Computed values

crystal, space group, theory, result
AgAlCd2Se4, I-42m, TPSSh, conventional cell volume (16 atoms) 433.6 Å³
Ca2YbAsCl3, P4/mmm, r2SCAN+rVV10, conventional cell volume 184.2 Å³; number of atoms in the cell 7
In2N4ScY, R3m, PBEsol, conventional cell volume (hexagonal axes) 303.5 Å³; number of formula units Z 3
PdSi2, Pnnm, HISS, conventional cell volume (Z = 2) 92.94 Å³; volume per atom 15.49 Å³
LaO4Ta, C2/c, PET-OMAD-S (machine-learned potential), conventional cell volume (24 atoms) 333.9 Å³
FeV15, Cmmm, PBEsol, conventional cell volume (Z = 2) 406.1 Å³; volume per atom 12.69 Å³
CsMgI3, P63/mmc, PET-OMat-S (machine-learned potential), conventional cell volume (Z = 2) 436.5 Å³
C15 Co2Ti, -, EAM (force field), conventional cell volume 314.6 Å³; number of atoms in the cell 24
AsKMg, P4/nmm, LAK, conventional cell volume 160.6 Å³; number of atoms in the cell 6; volume per atom 26.77 Å³
NdCuO3, Imma, r2SCAN+U, conventional cell volume 224.6 Å³; number of atoms in the cell 20; volume per atom 11.23 Å³
In5P2As2Sb, I-4m2, MACE-MPA-0 (machine-learned potential), conventional cell volume 591.9 Å³; number of formula units Z 2
Bi3S2Te2, C2/m, r2SCAN+rVV10, conventional cell volume (14 atoms) 449.7 Å³
B7Co4NbV2, Cmcm, PBE, conventional cell volume (56 atoms) 492.2 Å³
Al2BaO6Ti, R-3, MACE-MPA-0+D3(BJ) (machine-learned potential), "conventional cell volume (hexagonal axes, Z = 3) 410.6 Å³; volume per atom 13.69 Å³"
BN3Zr4, I4/mmm, r2SCAN+rVV10, conventional cell volume 201.0 Å³; number of atoms in the cell 16
Na2O12Sr9Tl4, C2/m, r2SCAN+rVV10, conventional cell volume (Z = 2) 986.0 Å³